Calculated properties

Compound, Symmetry, System, Method, Remark, Result
La₆Ru₂Au, No. 12, -, r2SCAN, -, width of the energy range where the principal components of Re ε differ in sign 0.00 eV; average interband contribution to Im(ε) in the 800–2500 nm range 43
Cr2SnGeO8, C2/m, -, r2SCAN + spin-orbit coupling, -, spin part of the magnetisation 0.38 T
Ca₃CoScO₆, No. 167, calculated at 600 K, r2SCAN+U, -, median v_g of heat-carrying phonons along the κ_max direction 3.3 km/s; median lifetime of heat-carrying phonons along the direction of highest thermal conductivity 1.6 ps
RbLuSiS₄, No. 62, -, HSE06, -, calculated direct gap E_g^dir 3.78 eV; calculated energy gap including spin-orbit interaction 3.66 eV
MnFe₆In₃GaTiO₁₈, No. 149, -, r2SCAN+U, -, E_f -1.9 eV per atom
CaAgAl₆, No. 123, -, PET-OMat-S (machine-learned potential), -, E_f -0.1 eV per atom
Zn₄B₆O₁₂S (110), No. 217, "a half-occupied layer of B termination above 2 O, from the bulk band edges", r2SCAN, -, surface electron affinity (EA) 3.2 eV
GeS (100), No. 129, GeS termination above GeS, r2SCAN+rVV10, -, half the trace of the surface stress tensor (tensile positive) 1.5 N/m
MgIrSb, No. 62, -, r2SCAN, -, D(E_F) 0.39 per eV per atom
In2AlP2Sb, P3m1, -, HSE06, -, wavenumber of the lowest-lying optical phonon at the Brillouin zone centre (negative if imaginary) 42.51 cm^-1
BaPt4B, P6/mmm, -, r2SCAN, -, partial DOS of Ba 5d states at E_F per eV and Ba atom 0.081; partial DOS of Pt 5d states at E_F per eV and Pt atom 0.44; partial DOS of B 2p states at E_F per eV and B atom 0.18
MgAl4VO8, R3m, -, r2SCAN+U, -, in-plane (ab) hole effective mass 22 m0
Mg2Si2AsP3, C2, -, "HSE06 with spin-orbit coupling where it matters, at 300 K", -, n-type DOS effective mass m_d* at the HSE06 level 0.34 m0
ScPdZn, Cmcm, -, r2SCAN, -, average formation energy E_f for a vacancy set 1.51 eV
Y₂Te₃, No. 12, -, r2SCAN+rVV10 shifted to the HSE06 gap, -, refractive index n (λ → ∞) 2.86; high-frequency dielectric constant 8.20; refractive index at 589 nm 3.55; long-wavelength birefringence 0.045; birefringence at a wavelength of 589 nm 0.135; optical absorption edge at 1 μm⁻¹ (direct transitions only) 2.16 eV
Ba2HfNbN4, P4mm, -, r2SCAN, -, Fermi-level DOS including spin-orbit effects 0.49 per eV per atom
CaAl12Si4O27, P-3, -, HSE06, -, calculated E_g 7.5 eV
ordered AgIn₀.₅Al₀.₅SeS, No. 5, -, HSE06, -, calculated direct gap E_g^dir 1.96 eV; ρ 4.87 g/cc; energy relative to competing phases 37 meV atom⁻¹
AlP0.108As0.892, F-43m, random alloy, r2SCAN, -, ΔH_mix 1.9 meV atom⁻¹; interaction parameter of mixing Ω_mix 0.040 eV per shared site; ρ 3.57 g/cc; relative excess volume V^E/V_Vegard -0.1 %
Ge₂₈As₂₇Te₂₆S₁₉ glass, -, -, r2SCAN+rVV10, a learned potential made the glass, average Born effective charge of As 0.23 e; average Born effective charge of Ge 2.12 e; average Born effective charge of S -2.05 e; average Born effective charge of Te -0.96 e
Ta3Mo, Pmma, -, r2SCAN, -, molybdenum electric field gradient (V_zz) 0.55 ×10²¹ V/m²; quadrupole asymmetry parameter for molybdenum 0.65; Mo quadrupolar coupling magnitude 0.293 MHz; highest Mo NQR frequency 0.082 MHz
SrCa₄(PO₄)₃F, No. 11, -, r2SCAN, -, volume per atom 13 Å³ per atom
SrY₂Si₃O₁₀, No. 2, electrons, HSE06 + spin-orbit coupling, -, thermoelectric power at 600 K and a carrier density of 1e+18 cm⁻³ -489 uV/K; thermoelectric power at 600 K and a carrier density of 1e+19 cm⁻³ -294 uV/K; thermoelectric power at 600 K and a carrier density of 1e+20 cm⁻³ -121 uV/K
Pt₄Cu₁₅Au, No. 123, -, r2SCAN, -, reflectance at 450 nm 58 %; reflectance at 550 nm 63 %; reflectance at 633 nm 67 %; reflectance at 650 nm 68 %
Pd₂Zn₃In, No. 191, -, r2SCAN, -, wavelength at the reflectance minimum 620 nm; reflectance at the local minimum of the reflection spectrum 48 %
TaPd2Cu, Pmmn, -, r2SCAN, -, stiffness coefficient c11 351 GPa; stiffness coefficient c12 121 GPa; stiffness coefficient c13 156 GPa; stiffness coefficient c22 375 GPa; stiffness coefficient c23 153 GPa; stiffness coefficient c33 357 GPa
LaIr₂SnGe, No. 129, -, r2SCAN, -, partial DOS of Ge 4p states at E_F per eV and Ge atom 0.54
NaBiTi₂O₆, No. 44, with the lattice vectors of NaBiHf₂O₆, r2SCAN, -, nearest-neighbor distance averaged over all atoms 1.953 Å; average of the 6 shortest interatomic distances from the Ti site 2.050 Å
K₃Tl₂S₄, No. 15, -, r2SCAN+rVV10, -, mean K Bader volume 22.5 Å3; mean Tl Bader volume 26.7 Å3; mean S Bader volume 37.8 Å3
NaSr₂Ta₃O₉, No. 164, -, r2SCAN, -, total magnetic moment per atom 0.0 μ_B/atom
PtIn₃Ga₃Ge₂, No. 189, -, r2SCAN, -, reflectance at 450 nm 78 %; reflectance at 550 nm 78 %; reflectance at 633 nm 76 %; reflectance at 650 nm 76 %
Na₅Hf₂F₁₃, No. 12, H interstitial defect, r2SCAN with HSE06 band edges, -, (−/+) charge transition level above the VBM 5.89 eV; (−/+) charge transition level below the CBM 3.13 eV